## Fe3Si in Pm-3n
r2SCAN meta-GGA results
magnetic moment: 1.9 μB per atom
experimental value: Fe3Si (DO3, Fm-3m): saturation moment per atom 1.2 μB (extrapolated to 0 K)

## 2H-MoSe2 in P63/mmc, W-for-Mo substitution, in the growth that favours it most
r2SCAN+rVV10 with HSE06 band edges results
remark: further charges may be stable; The perfect crystal gains by a distortion that a defect or a carrier set off in another calculation, so it is probably unstable at 0 K, and these numbers are for the undistorted form
E_f(q = 0, EF = E_VBM): 0.05 eV

## YFeGe in I4/mmm
r2SCAN meta-GGA results
minimum iron–germanium bond distance d_min: 2.56 angstrom
minimum yttrium–germanium bond distance d_min: 2.91 angstrom

## Zr0.67Y0.26Si0.07O1.014N0.571 glass
r2SCAN+rVV10 results
remark: a learned potential made the glass
volumetric mass density: 5.33 g/cm^3

## Ti2NbZnC in P4/mmm
r2SCAN meta-GGA results
minimum titanium–carbon bond distance d_min: 2.07 angstrom
minimum niobium–carbon bond distance d_min: 2.15 angstrom
minimum niobium–zinc bond distance d_min: 2.92 angstrom

## Y2ZrIn in P4/mmm
r2SCAN meta-GGA results
In 5p orbital occupancy per atom: 2.3
occupied In 5p band center relative to the Fermi level: -2.02 eV

## Mg2CdBr6 in P-31m
r2SCAN+rVV10 results
energy above the ground-state hull: 5 meV/atom
cohesion energy: 3.02 eV/atom
crystal density: 4.33 g/cm^3

## Y4RuCu2Zn in R-3m
MACE-MPA-0 (machine-learned potential) results
elastic constant C44: 33.03 GPa
νH: 0.290
longitudinal sound velocity vl (polycrystalline): 4.375 km s⁻¹
polycrystalline shear wave velocity: 2.378 km s⁻¹
Debye temperature from elastic constants: 284.8 K

## Mg3OsO6(11-20) surface in R-3
r2SCAN meta-GGA results
remark: perhaps lowered by a distortion
E_surf: 1.1 J/m^2

## ScMo4 in I4/m
r2SCAN meta-GGA results
C16: -6.8 GPa

## CsOsHBr6 in P-1
r2SCAN+rVV10 results
me*: 7.00 m_0

## ordered BaAs1.25P1.75 in P1
rev-vdW-DF2 results
volume per atom: 27 Å3/atom